Simulation summary

| Formula | Symmetry | Theory | Remark | B/G ratio | Longitudinal sound velocity [km/s] | Transverse elastic wave velocity vt [km/s] | vm [km/s] | Debye characteristic temperature [K] | Minimum lattice contribution to the thermal conductivity [W/(m K)] |
|---|---|---|---|---|---|---|---|---|---|
| Hf2Fe3Al | P63/mmc | r²SCAN | metallic, and in good metals electrons carry most of the heat | 1.59 | 5.07 | 2.96 | 3.29 | 399 | 1.0 |
| Ru₅WSc₂Si₂ | P4/mbm, No. 127 | r²SCAN | metallic, and in good metals electrons carry most of the heat | 1.91 | 6.48 | 3.60 | 4.01 | 483 | 1.2 |
| Zn₄RhBa₂ | I4/mmm, No. 139 | r²SCAN | metallic, and in good metals electrons carry most of the heat | 2.71 | 3.28 | 1.63 | 1.83 | 178 | 0.39 |
| ZnIrMg₂Sr | P4/mmm, No. 123 | r²SCAN | metallic, and in good metals electrons carry most of the heat | 3.44 | 3.93 | 1.80 | 2.03 | 208 | 0.50 |
| IrNi₄Fe | Cmmm, No. 65 | r²SCAN | metallic, and in good metals electrons carry most of the heat | 2.13 | 5.66 | 3.04 | 3.40 | 448 | 1.3 |
| Pt₃Sr₄P | Pmm2, No. 25 | r²SCAN | metallic, and in good metals electrons carry most of the heat | 1.97 | 3.38 | 1.86 | 2.07 | 206 | 0.44 |
| CaPdAu4 | F-43m | r²SCAN | metallic, and in good metals electrons carry most of the heat | 3.00 | 3.53 | 1.69 | 1.90 | 211 | 0.53 |
| Ga₂Nd₄O₉ | P2₁/c, No. 14 | r²SCAN | - | 2.33 | 5.66 | 2.96 | 3.31 | 395 | 1.0 |
| VCsP₂S₇ | C2, No. 5 | r²SCAN | - | 1.65 | 3.33 | 1.93 | 2.14 | 215 | 0.45 |
| V₃CAs | Cmcm, No. 63 | r²SCAN | metallic, and in good metals electrons carry most of the heat | 2.35 | 6.89 | 3.59 | 4.02 | 523 | 1.5 |
| La2AuGe3 | C2/m | r²SCAN | metallic, and in good metals electrons carry most of the heat | 1.64 | 4.28 | 2.48 | 2.75 | 285 | 0.62 |
| ordered Sn₀.₅Ge₀.₅F₃ | C2/c, No. 15 | r²SCAN | - | 1.23 | 3.19 | 1.99 | 2.19 | 272 | 0.69 |